Computed values

Formula	Symmetry	Functional	Resistivity rise at 300 K [% per K]	Resistivity at 77 K [μΩ cm]	Resistivity of 8nm wire along best of three axes at 300 K [μΩ cm]	Current weighted mean free path at 300 K [nm]	Drude lifetime at 300 K [fs]	Electronic thermal conductivity by Wiedemann Franz at 300 K [W/(m K)]
Al$_3$CZr$_5$	#193	r²SCAN	0.35	21	52	1.9	3.9	7.1
alpha-SiZr	#62	r²SCAN	0.40	1.9	54	17	31	37
dhcp Cu	-	r²SCAN	0.37	0.28	7.5	36	31	370
Hf6NiGa2	P-62m	PBEsol + SOC	0.34	19	43	1.7	4.0	8.5
La$_3$Sn$_7$	#65	PBEsol + SOC	0.34	12	60	4.1	6.9	13
PtZn$_3$	#139	r²SCAN	0.35	2.0	22	12	11	73